HSE06 run on rock salt LaSe (Fm-3m) finished: formation energy = -2.20 eV/atom [measured: formation enthalpy -405 kJ/mol (cubic, 298 K)]
r2SCAN+rVV10 run on C14H16ClNO2 (P21) finished: energy above the ground-state hull = 193 meV per atom, cohesion energy = 4.82 eV/atom, D_calc = 1.43 g/cm^3